Simulation summary

crystal, space group, functional, V/N [A^3/atom]
tetragonal Lu2NBi, P4/nmm, MACE-MPA-0 (machine-learned potential), 22.1
monoclinic Al2Ni3Co, Cm, GGA-PBEsol, 11.3
YTa6C3S6, C2/m, r²SCAN, 16.8
NiSn3(PO4)4, Pm, r²SCAN+U, 12.6